crystal	symmetry	method	remark	conventional cell volume [Å³]	number of atoms in the cell
TiSb2P2	Amm2	SevenNet-0 (machine-learned potential)	doubtful: it relaxed to a cell whose proportions differ from the given one's by over 8%	210.0	10